Calculated properties

| Formula | Symmetry | Theory | Result |
|---|---|---|---|
| SD-Li2PO2N | - | the study of doping limits (r2SCAN, against HSE06's band edges) | n-type doping limit below the conduction-band bottom 2.78 eV; p-type doping limit above the valence-band top 1.56 eV |
| zinc-blende indium antimonide | F-43m | the study of doping limits (r2SCAN+rVV10, against HSE06's band edges) | n-type doping limit below the conduction-band bottom -0.76 eV; p-type doping limit above the valence-band top -0.76 eV; lower doping limit -0.76 eV |